Computed values

[r²SCAN shifted to the HSE06 gap] Ra3CdSi2O8 (space group P-3m1): n∞ = 1.82, optical dielectric constant = 3.30, n at 589 nm = 1.84, optical birefringence (λ → ∞) = 0.029, optical anisotropy Δn (589 nm) = 0.032, Abbe number = 53
[r²SCAN] trigonal Sc₂Pd₄Sn₃ (space group P3̄m1): average Bader volume of Sc = 10.9 Å^3, average Bader volume of Pd = 20.3 Å^3, average Bader volume of Sn = 20.9 Å^3
[r²SCAN+U] Ca2VO3 (space group Immm): vibrational free energy at 50 K = 58 meV per atom, vibrational free energy at 100 K = 58 meV per atom, vibrational free energy at 200 K = 50 meV per atom, vibrational free energy at 298 K = 35 meV per atom, vibrational free energy at 600 K = -51 meV per atom, vibrational free energy at 1000 K = -221 meV per atom
[MACE-MPA-0 (machine-learned potential)] tetragonal LaPt₂Sn₂ (space group I4/mmm): C44 = 19.09 GPa, Poisson's ratio (Voigt–Reuss–Hill average) = 0.420, vL (polycrystal) = 3.162 km/s, isotropic aggregate VS = 1.175 km/s, Debye temperature from elastic constants = 138.7 K
[r²SCAN] tetragonal La₅PtAg₄ (space group P4/mmm): first-neighbor distance r(La–Pt) = 3.16 Å, first-neighbor distance r(La–Ag) = 3.26 Å
[r²SCAN] cubic La₂MnGa₆ (space group Fm3̄m): lanthanum electric field gradient (Vzz) = 0.00 ×10²¹ V/m², manganese electric field gradient (Vzz) = 0.00 ×10²¹ V/m², gallium electric field gradient (Vzz) = -0.77 ×10²¹ V/m², EFG asymmetry parameter η at the Ga site = 0.00, magnitude of the Ga quadrupole coupling constant = 3.20 MHz, position of the highest-frequency peak in the gallium NQR spectrum = 1.60 MHz
[r²SCAN] Ca2Rh2Al (space group C2/c): compression modulus = 78 GPa
[HSE06] LaRu2Ge2 (space group I4/mmm), (100) surface, 8.5 Å film (remark: doubtful: it includes the strain energy of another functional's geometry): E_surf = 2.0 J m⁻²